DFT results

[r²SCAN] cubic NbNi2Sn (Fm-3m, #225): electronic density of states near the Fermi level (within about 0.2 eV) = 0.512 states/eV per atom, average Fermi velocity = 4.267 10⁵ m/s, Voigt–Reuss–Hill shear modulus = 49.26 GPa, Young's modulus (Voigt–Reuss–Hill average) = 135.9 GPa, elastic stiffness c11 = 218.0 GPa, elastic stiffness c12 = 173.5 GPa
[HSE06+D3(BJ)] hexagonal ZrOTe (P63mc, #186): electronic density of states near the Fermi level (within about 0.2 eV) = 0.105 states/eV per atom
[r²SCAN] tetragonal Mo2Ag2Cu (I4mm, #107), P = 12 GPa: electronic density of states near the Fermi level (within about 0.2 eV) = 0.606 states/eV per atom
[WC] tetragonal InSn (P4/mmm, #123): electronic density of states near the Fermi level (within about 0.2 eV) = 0.505 states/eV per atom, average Fermi velocity = 11.22 10⁵ m/s